Calculated properties

r2SCAN run on Al3 Ge2 Mg3 Pt1 (space group P-62m) finished: unit cell volume = 157.4 Å³, number of atoms in the cell = 9, volume per atom = 17.49 Å³
r2SCAN run on B1 Ca2 Rh6 (space group Fm-3m) finished: unit cell volume (36 atoms) = 538.9 Å³
PET-MAD-S 1.6 (machine-learned potential) run on Cd4 Mg1 Se1 Te4 (space group Cm) finished: unit cell volume (20 atoms) = 671.0 Å³
PBE run on Ge3 Si2 Sn1 (space group Cmc21) finished: unit cell volume (24 atoms) = 580.6 Å³, volume per atom = 24.19 Å³
SevenNet-l3i5+D3(BJ) (machine-learned potential) run on Mg2 N4 Sb1 Tl1 (space group Pmn21) finished: unit cell volume (16 atoms) = 229.4 Å³
r²SCAN+rVV10 run on O6 Pa2 V1 (space group C2/c) finished: unit cell volume = 443.5 Å³, number of atoms in the cell = 36, volume per atom = 12.32 Å³
HSE06 run on Au1 Y4 Zn1 (space group P4/mmm) finished: unit cell volume (Z = 1) = 163.6 Å³
MACE-MPA-0 (machine-learned potential) run on Ba1 O6 Pb1 Sn2 (space group Pmm2) finished: unit cell volume (10 atoms) = 145.3 Å³